## orthorhombic AgMgSr2 (Amm2, No. 38)
r2SCAN results
elastic tensor component C44: 12.2 GPa
elastic tensor component C55: 11.4 GPa
elastic tensor component C66: 14.3 GPa

## HfAuAgZn (F-43m)
optB86b-vdW results
mean atomic volume: 17.3 Å^3/atom

## K2Hg2NiBr8 (P-1)
r2SCAN+U+rVV10 shifted to the HSE06 gap results
theoretical absorption threshold measured from the band-gap energy: 0.34 eV
direct absorption edge (α = 10 μm⁻¹): 3.41 eV
absorption coefficient at 589 nm from direct transitions: 0.00 per μm
ideal solar conversion efficiency of a 0.5 micron thick PV cell without phonon-assisted absorption: 4.2 %

## tetragonal GaCd2AgS4 (I-42m, No. 121), Ag vacancy
r2SCAN with HSE06 band edges results
remark: further charges may be stable
number of unpaired spins in charge state 0: 1
number of unpaired spins in charge state -1: 0.00

## 1L-phosphorene/tantalum(110) interface
r2SCAN+rVV10 with HSE06 band edges results
remark: the sheet didn't stay whole; this method failed a lab check: a barrier's change between two contacts, against spectra
electron Schottky barrier: 0.348 eV
hole Schottky barrier: 1.17 eV

## tetragonal zirconia(100)/TiPtSn(110)
r2SCAN+rVV10 with HSE06 band edges results
valence band step from TiPtSn to ZrO2: -3.85 eV
conduction band step from TiPtSn to ZrO2: 0.640 eV

## Ti3B4(001)/rhombohedral barium titanate (11-20) interface
r2SCAN+rVV10 results
remark: this method failed a lab check: work of separation
separation work: 1.96 J m-2

## monoclinic AgSbO3 (silver metaantimonate) (C2/m, No. 12)
r2SCAN results
E_hull: 10 meV per atom
energy of cohesion: 3.93 eV per atom
crystal density: 6.52 g/cm³
energy of formation including the spin-orbit interaction: -1.131 eV per atom

## V3WAl2C2 (P3m1), (11-20) surface, 5.8 Å film
HSE06 results
D(E) averaged from about 0.2 eV below to about 0.2 eV above EF: 0.416 states/eV per atom

## rhombohedral Al2Ga3N3As2 (R3m, No. 160)
HISS results
mean atomic volume: 14.9 Å^3/atom

## MgBe2Te3 (Cc), interstitial H, in the growth that favours it most
r2SCAN+rVV10 with HSE06 band edges results
defect formation energy at mid-gap: 1.47 eV

## hexagonal Hf5Sc (P-62m, No. 189)
HSE03 results
mean atomic volume: 22.9 Å^3/atom

## amorphous Al0.6La0.25Hf0.15O1.57
r2SCAN+rVV10 results
remark: a learned potential made the glass
mass per unit volume: 5.186 g/cm³
Young's modulus (Y): 118.670 GPa
avg. CN of cations: 5.446
average distance between bonded atoms: 2.100 Å
E_form: -3.456 eV per atom

## tetragonal BeMgSe2 (I-42d, No. 122), Mg vacancy, in the growth environment that most promotes this defect
r2SCAN with HSE06 band edges results
remark: further charges may be stable
defect formation energy at mid-gap: 1.00 eV

## orthorhombic PtTiO4 (Immm, No. 71)
PBEsol results
mean atomic volume: 10.6 Å^3/atom

## tetragonal Zn2AuMg (I-4m2, No. 119)
r2SCAN results
mean atomic volume: 15.9 Å^3/atom

## tetragonal CuMnScSi2 (I-4m2, No. 119)
r2SCAN results
relative change in magnetic moment per unit volumetric strain, (dM/M)/(dV/V): 0.78
incompressibility K: 114 GPa

## orthorhombic GaAu3Y2 (Pmm2, No. 25)
r2SCAN results
ρλ product along the least favorable axis: 24.8 ×10⁻¹⁶ Ω m²

## trigonal PbCs2F6 (P-3m1, No. 164)
PET-MAD-S 1.6 (machine-learned potential) results
Hill shear modulus: 11.83 GPa
E_Hill: 30.00 GPa
C11: 42.50 GPa
C12: 16.85 GPa
C13: 14.93 GPa
C33: 24.17 GPa

## hcp palladium (P6_3/mmc, No. 194)
r2SCAN results
occupation n_4d per Pd atom: 9.3
palladium 4d band centre (filled states only, Fermi level at zero): -2.54 eV

## cubic BiSrPbSbO6 (F-43m, No. 216)
HLE17 results
hole effective mass (harmonic mean over directions): 0.781 m₀

## rhombohedral CuYF6 (R-3, No. 148), neutral O interstitial, 32 atoms per supercell
r2SCAN results
remark: doubtful
theoretical occupied-unoccupied gap: 0.886 eV

## tetragonal V4Ag2SrO12(110) (P4/nbm, No. 125), top layer half a layer of SrAg, then 2 O, from the bulk band edges
r2SCAN results
conduction band minimum below the vacuum level: 3.09 eV

## Y2Cu2Ge3 (Cmcm)
r2SCAN results
L* value: 76
redness (a*): -2
CIE b*: -1
C* (CIELAB color): 2